Simulation summary

Crystal & Space group & Case & observed & Method & Remark & Result \\
\hline
C$_5$H$_{16}$Cl$_2$O$_9$P$_2$Zn & #2 & - & - & r²SCAN+rVV10 & - & bulk over shear modulus 2.03; longitudinal sound speed 3.59 km/s; transverse sound speed 1.95 km/s; mean sound speed 2.18 km/s; Debye temperature 303 K; minimum lattice thermal conductivity 0.91 W/(m K) \\
IrTi$_6$P$_2$ & #189 & - & - & r²SCAN & - & elastic constant (C11) 268 GPa; elastic constant (C12) 116 GPa; elastic constant (C13) 113 GPa; elastic constant (C33) 200 GPa; elastic constant (C44) 101 GPa \\
Zn$_2$Ir$_3$Si & #65 & - & - & r²SCAN & - & absorption of a small sphere in water (400 to 700 nm) 15 μm²/μm³; absorption of a small sphere in water (700 to 1350 nm) 8.1 μm²/μm³ \\
Lu$_2$Ba$_3$O$_6$ & #139 & - & - & r²SCAN & - & net moment 0.00 μB per atom \\
calcium subnitride & #166 & - & - & r²SCAN & - & density 2.18 g/cm³; cohesive energy 3.89 eV/atom; states at Fermi level 0.262 per eV per atom \\
Cu$_7$Ag$_2$ & #162 & - & - & r²SCAN & - & density of states within about 0.2 eV of the Fermi level 0.270 states/eV per atom \\
HgKRbO & #44 & - & - & HSE06 & - & calculated least direct gap 1.76 eV; calculated band gap with spin-orbit coupling 1.19 eV; calculated least direct gap with spin-orbit coupling 1.75 eV \\
C$_{13}$H$_{10}$N$_2$O$_4$ & #2 & - & - & r²SCAN+rVV10 shifted to the HSE06 gap & - & refractive index at long wavelengths 1.87; electronic permittivity 3.49; refractive index at 589 nm 1.95; birefringence at long wavelengths 0.293; birefringence at 589 nm 0.347; Abbe number 13 \\
amorphous Hf22.1Zr6.5Y3.7Ti1.7O66 & - & - & - & r²SCAN+rVV10 & a learned potential made the glass & density 8.04 g/cm³ \\
CaSc5Pd6 & Cmmm & - & - & r²SCAN & metallic, and in good metals electrons carry most of the heat & bulk over shear modulus 2.96; longitudinal sound speed 4.73 km/s; transverse sound speed 2.28 km/s; mean sound speed 2.56 km/s; Debye temperature 289 K; minimum lattice thermal conductivity 0.74 W/(m K) \\
Sr10CuRu4O20 & I4/m & - & - & r²SCAN & - & nearest neighbours (Ru–O) 1.87 Å; nearest neighbours (Cu–O) 2.02 Å; nearest neighbours (Sr–O) 2.43 Å \\
NbRhO$_4$ & #13 & - & - & r²SCAN & - & elastic constant (C46) 43.5 GPa \\
Au$_6$MgSc$_5$ & #71 & - & - & r²SCAN & - & plasma frequency 4.65 eV; rms Fermi velocity 5.36 ×10⁵ m/s; resistivity times mean free path 12.8 ×10⁻¹⁶ Ω m²; lowest plasma frequency 3.96 eV; highest plasma frequency 5.23 eV; resistivity times mean free path along best axis 10.2 ×10⁻¹⁶ Ω m² \\
Cr$_2$Ti$_3$Ge$_3$ & #193 & - & - & r²SCAN & - & states at the Fermi level per eV per atom of its element (Ti 3d) 1.38; states at the Fermi level per eV per atom of its element (Cr 3d) 0.94; states at the Fermi level per eV per atom of its element (Ge 4s) 0.033; states at the Fermi level per eV per atom of its element (Ge 4p) 0.17 \\
Zr$_8$C$_4$O$_3$ & #12 & neutral H interstitial, calculated in a cell of 30 atoms & - & r²SCAN & - & density of states within about 0.4 eV of the Fermi level 0.337 states/eV per atom \\
AgMn$_2$Hf$_3$ & #123 & at a pressure of 10 GPa & - & HSEsol & - & density of states within about 0.2 eV of the Fermi level 0.359 states/eV per atom \\
Sc2VAuN & P4/mmm & - & - & r²SCAN & - & permittivity at 633 nm (ε1) 0.19; permittivity at 633 nm (ε2) 17 \\
hP6-tungsten diboride & - & - & WB2 (hexagonal): density = 12.75 g/cm³ & r²SCAN & - & density 11.94 g/cm³; cohesive energy 7.14 eV/atom; states at Fermi level 0.107 per eV per atom \\
Rh3Sn & I4/mmm & -2% biaxial strain in the (100) plane & - & SevenNet-l3i5 (machine-learned potential) & - & energy relative to the unstrained cell 5.871 meV/atom; mean in-plane stress, positive in tension -3.230 GPa \\
Sc6NiZn5 & Cmmm & - & - & r²SCAN & - & unscreened plasma energy of free electrons 3.88 eV; least unscreened plasma energy over polarisations 3.17 eV; lowest plasmon 13.35 eV; sunlight absorbed by an opaque piece 47 %; daylight through a 10 nm film 32 %; width of hyperbolic range 0.00 eV \\
YbRbS$_2$ & #194 & - & - & PBEsol & without LO-TO splitting & top optical phonon 289 cm⁻¹ \\
LiMg2MnN4 & Pmn21 & - & - & r²SCANh & - & calculated band gap 1.74 eV \\
alpha-carbon monoxide & #198 & at a pressure of 1 GPa & - & LDA & - & lowest optical phonon at the zone centre (negative if imaginary) -44.61 cm⁻¹ \\
RhZrP & #62 & vacancy-mediated Zr self-diffusion, path: the easiest that leads in all three directions & - & r²SCAN on a learned potential's paths & - & migration barrier in all three directions 3.57 eV \\
AlWRu$_2$ & #225 & - & - & r²SCAN & - & sizes of spin moments (with spin-orbit coupling, Ru) 0.21 μB; net spin moment (with spin-orbit coupling) 0.45 μB per formula unit \\
Ga$_2$Eu & #74 & - & - & r²SCAN & - & shear modulus 36.5 GPa; Young's modulus 89.8 GPa; Poisson ratio 0.23; density 7.37 g/cm³; hydrostatic bulk modulus 55.3 GPa; universal anisotropy index 0.69 \\
BaRu2Ge2 & Fddd & - & - & r²SCAN+SOC & The undoped crystal's own electrons and holes change the coefficient by 10 μV/K or more up to 10²¹ per cm³ at 300 K, up to 10²¹ at 600 K and up to 10²¹ at 900 K, and the second set's often at heavier doping and lower temperature too. Those values hang on the overlap, and on giving electrons and holes the same relaxation time. HSE06 gives these bands no gap & undoped Seebeck coefficient (300 K) 36 μV/K; undoped Seebeck coefficient (600 K) 30 μV/K; undoped Seebeck coefficient (900 K) 17 μV/K \\
Hg$_2$CdSe$_2$Te & #36 & - & - & PBEsol & - & shear modulus (Hill average) 13.69 GPa; Young's modulus (Hill average) 37.46 GPa; Poisson's ratio (Hill average) 0.368; longitudinal speed of sound in a polycrystal 3.007 km/s; transverse speed of sound in a polycrystal 1.373 km/s; elastic Debye temperature 147.5 K \\
RhAg$_2$Cl$_6$ & #148 & - & - & r²SCAN+rVV10 & - & layer net moment 1 μB per formula unit; layer thickness between outermost nuclei 2.73 Å; layer strain when freed -0.5 %; layer spacing in the crystal 5.43 Å; shortest contact between layers 3.46 Å \\
lutetium orthoaluminate & #167 & at the lattice parameters of LaAlO$_3$ & unstrained LuAlO3 (Pnma): refractive index = 1.94 (298 K, Ce-activated) & HSE06+BSE & - & refractive index at 589 nm with excitons 2.089 \\
AgPt$_2$Mo & #123 & - & - & r²SCAN & - & states at the Fermi level per eV per atom of its element (Mo 4d) 0.98; states at the Fermi level per eV per atom of its element (Pt 5d) 0.43; states at the Fermi level per eV per atom of its element (Ag 4d) 0.076 \\
CuSrTeF & #129 & - & - & HSE06 & - & mean electron mass 0.32 electron masses \\